Computed values

Si (silicon), substitutional Ge, in the growth regime where the defect forms most readily
functional: r2SCAN with HSE06 band edges
formation energy at the VBM for charge state 0: 0.06 eV